Computed values

Li on Cd's site in K2CdO2 in Pbcn was studied in r²SCAN with HSE06 band edges, where its zero phonon line (electron capture at charge 0) equals 1.12 eV, its relaxation energy (electron capture at charge 0) equals 0.87 eV, its mean phonon energy (electron capture at charge 0) equals 45 meV, its lower bound on the Huang Rhys factor (electron capture at charge 0) equals 19.4 and its classical barrier to nonradiative capture (electron capture at charge 0) equals 0.02 eV.
Within r²SCAN+SOC, Hf2RuGe2 in P4/mbm is found to have a volume of 17.0 Å³/atom.
Within DFT (r2SCAN), Ca2Cu4SnSb3 in P-4m2 is found to have a states at the Fermi level of 0.30 per eV per atom.
LaPtGe in I41md was studied in DFT (r2SCAN), where its density of states within about 0.2 eV of the Fermi level equals 0.564 states/eV per atom, its Drude plasma energy (mean over directions) equals 3.011 eV, its Drude plasma energy (in the basal plane) equals 3.201 eV, its Drude plasma energy (along c) equals 2.591 eV, its resistivity times mean free path, ρλ (mean over directions) equals 22.43 10⁻¹⁶ Ω m² and its resistivity times mean free path, ρλ (in the basal plane) equals 19.69 10⁻¹⁶ Ω m².
Within r²SCAN+rVV10, glassy (SiO2)0.571(La2O3)0.264(Al2O3)0.164 (remark: a learned potential made the glass) is found to have a density of 4.25 g/cm³.
Within hybrid DFT (HSE06), V10CuAg in C2/m is found to have a computed band gap of 0.00 eV.
Within DFT (r2SCAN), Zr2CSe in R-3m is found to have a wavelength (dip in reflectance) of 430 nm and a reflectance (dip in reflectance) of 33 %.
Within DFT (r2SCAN), the point defect Vac_B^0 in BaSiB2Se6 in P1 (Wyckoff 1a, (x, y, z) = (0.61, 0.47, 0.2), B-rich chemical potentials) is found to have a unrelaxed formation energy of 2.87 eV and a change of net moment of 1 μB.
LaMgCu5 in Pnma was studied in DFT (r2SCAN), where its electrons per atom (filled shells, La 5d) equals 2.8, its band centre from the Fermi level (filled shells, La 5d) equals -2.55 eV, its electrons per atom (filled shells, La 4f) equals 0.2, its band centre from the Fermi level (filled shells, La 4f) equals -1.96 eV, its electrons per atom (filled shells, Cu 3d) equals 9.8 and its band centre from the Fermi level (filled shells, Cu 3d) equals -3.10 eV.
Within r²SCAN+D3(BJ), Rn in Fm-3m (started as R-3m) is found to have a volume of 66.2 Å³/atom.
Within HISS+SOC, TaWSe3S in Pm (biaxially strained by -0.75% in the (001) plane) is found to have a computed band gap of 0.00 eV.
Within DFT (r2SCAN), Ca2ScGaS5 in Cmc21 (remark: signs depend on the cell's orientation) is found to have a Pockels coefficient (r42) of -1.32 pm/V, a Pockels coefficient (r13) of 1.20 pm/V, a Pockels coefficient (r51) of 0.98 pm/V, a Pockels coefficient (r23) of -0.46 pm/V and a Pockels coefficient (r33) of -0.04 pm/V.